Calculated properties

## sodium hexafluorostannate (Na2SnF6) (P-31m, trigonal)
PET-MAD-S 1.6 (machine-learned potential) results
cell volume: 120.4 Å³
number of atoms in the cell: 9